Calculated properties

Bi2OSe2 in Cmc2_1 by HSE06 + SOC => σa/τ (undoped, 600 K) 0.0016 ×10¹⁸ per Ω m s, σa/τ (undoped, 900 K) 0.040 ×10¹⁸ per Ω m s, relaxation-time-normalized electrical conductivity of the undoped crystal parallel to the b axis at 600 K 0.0016 ×10¹⁸ per Ω m s, relaxation-time-normalized electrical conductivity of the undoped crystal parallel to the b axis at 900 K 0.041 ×10¹⁸ per Ω m s, relaxation-time-normalized electrical conductivity of the undoped crystal parallel to the c axis at 600 K 0.0013 ×10¹⁸ per Ω m s, relaxation-time-normalized electrical conductivity of the undoped crystal parallel to the c axis at 900 K 0.032 ×10¹⁸ per Ω m s
Bi2GeTe4 in R-3m by HSE06 + SOC => intrinsic conductivity per unit relaxation time (σ/τ) at room temperature 0.17 ×10¹⁸ per Ω m s, intrinsic conductivity per unit relaxation time (σ/τ) at T = 600 K 1.2 ×10¹⁸ per Ω m s, intrinsic conductivity per unit relaxation time (σ/τ) at T = 900 K 3.2 ×10¹⁸ per Ω m s
CaZn7O8 (calcium zinc oxide) in P3m1 by r2SCAN + SOC => σa/τ (undoped, 900 K) 0.00077 ×10¹⁸ per Ω m s, relaxation-time-normalized electrical conductivity of the undoped crystal parallel to the c axis at 900 K 0.00073 ×10¹⁸ per Ω m s
Ca3P4Si2 in P2_1/c by r2SCAN + SOC (remark: The undoped crystal's own electrons and holes change the coefficient by 10 μV/K or more up to 10¹⁸ per cm³ at 900 K, and the second set's often at heavier doping and lower temperature too. Those values hang on the gap, and on giving electrons and holes the same relaxation time. r2SCAN usually makes a gap too narrow. HSE06 gives these bands a gap of 1.52 eV) => intrinsic σ/τ along the most conductive axis at 600 K 0.00014 ×10¹⁸ per Ω m s, intrinsic σ/τ along the most conductive axis at 900 K 0.010 ×10¹⁸ per Ω m s, relaxation-time-normalized conductivity at 600 K (undoped, second-highest principal value) 9.4e-05 ×10¹⁸ per Ω m s, relaxation-time-normalized conductivity at 900 K (undoped, second-highest principal value) 0.0069 ×10¹⁸ per Ω m s, undoped electrical conductivity normalised by relaxation time τ (third principal axis, 600 K) 8.4e-05 ×10¹⁸ per Ω m s, undoped electrical conductivity normalised by relaxation time τ (third principal axis, 900 K) 0.0054 ×10¹⁸ per Ω m s
GePtSe in Pca2_1 by r2SCAN + SOC (remark: The undoped crystal's own electrons and holes change the coefficient by 10 μV/K or more up to 10¹⁸ per cm³ at 600 K and up to 10¹⁹ at 900 K, and the second set's often at heavier doping and lower temperature too. Those values, of which some even have their sign reversed, hang on the gap, and on giving electrons and holes the same relaxation time. r2SCAN usually makes a gap too narrow. HSE06 gives these bands a gap of 0.86 eV) => intrinsic conductivity per unit relaxation time (σ/τ) at room temperature 1.7e-05 ×10¹⁸ per Ω m s, intrinsic conductivity per unit relaxation time (σ/τ) at T = 600 K 0.022 ×10¹⁸ per Ω m s, intrinsic conductivity per unit relaxation time (σ/τ) at T = 900 K 0.32 ×10¹⁸ per Ω m s
SrAl2Sb2 (strontium aluminum antimonide) in R-3m by r2SCAN + SOC (remark: The undoped crystal's own electrons and holes change the coefficient by 10 μV/K or more up to 10¹⁸ per cm³ at 300 K, up to 10¹⁹ at 600 K and up to 10¹⁹ at 900 K, and the second set's often at heavier doping and lower temperature too. Those values, of which some even have their sign reversed, hang on the gap, and on giving electrons and holes the same relaxation time. r2SCAN usually makes a gap too narrow. HSE06 gives these bands a gap of 0.29 eV) => intrinsic conductivity per unit relaxation time (σ/τ) at room temperature 0.26 ×10¹⁸ per Ω m s, intrinsic conductivity per unit relaxation time (σ/τ) at T = 600 K 1.6 ×10¹⁸ per Ω m s, intrinsic conductivity per unit relaxation time (σ/τ) at T = 900 K 3.9 ×10¹⁸ per Ω m s
Pd2As in Cmc21 by HSE06 + SOC => intrinsic conductivity per unit relaxation time (σ/τ) at room temperature 200 ×10¹⁸ per Ω m s, intrinsic conductivity per unit relaxation time (σ/τ) at T = 600 K 200 ×10¹⁸ per Ω m s, intrinsic conductivity per unit relaxation time (σ/τ) at T = 900 K 200 ×10¹⁸ per Ω m s
As2LaO2YZn2 in P4mm by r2SCAN + SOC (remark: The undoped crystal's own electrons and holes change the coefficient by 10 μV/K or more up to 10¹⁸ per cm³ at 900 K, and the second set's often at heavier doping and lower temperature too. Those values hang on the gap, and on giving electrons and holes the same relaxation time. r2SCAN usually makes a gap too narrow. HSE06 gives these bands a gap of 1.49 eV) => intrinsic conductivity per unit relaxation time (σ/τ) at T = 600 K 0.00017 ×10¹⁸ per Ω m s, intrinsic conductivity per unit relaxation time (σ/τ) at T = 900 K 0.011 ×10¹⁸ per Ω m s
CuPt-ordered GaAlAs2 in R3m by r2SCAN + SOC => intrinsic conductivity per unit relaxation time (σ/τ) at T = 900 K 0.0022 ×10¹⁸ per Ω m s
O3SZn4 in I-42m by r2SCAN + SOC => intrinsic conductivity per unit relaxation time (σ/τ) at T = 900 K 0.0031 ×10¹⁸ per Ω m s